Computed values

compound, space group, method, computed minimum vertical gap between the valence and conduction bands [eV]
C₃₆H₂₄Cl₄N₂O₈, P1̄, r²SCAN+rVV10, 2.14